Calculated properties

Q: What does r²SCAN+rVV10 give for Eu1 N3 O9 (P21/c)?
A: The single-layer total magnetization is 6 μB per formula unit, the layer thickness z<sub>max</sub> − z<sub>min</sub> from atomic coordinates is 9.52 angstrom, the lattice strain on going from bulk to free-standing monolayer is 0.0 %, the interlayer spacing in the crystal is 10.91 angstrom and the shortest interlayer contact distance d<sub>min</sub> is 2.92 angstrom.

Task: estimate the r²SCAN+U+rVV10 result for the potassium silver manganese bromide KAg<sub>2</sub>MnBr<sub>8</sub> (#2).
Answer: single-layer total magnetization 4 μB per formula unit, layer thickness z<sub>max</sub> − z<sub>min</sub> from atomic coordinates 3.37 angstrom, interlayer spacing in the crystal 6.02 angstrom and shortest interlayer contact distance d<sub>min</sub> 2.99 angstrom